Computed values

Compound & Symmetry & Theory & Result \\
\hline
MgCdS2 & P-4m2 & LDA & unit cell volume 93.56 Å³; number of formula units Z 1 \\
Ag2Cu3 & C2/m & EAM (force field) & unit cell volume 144.3 Å³; number of atoms in the cell 10 \\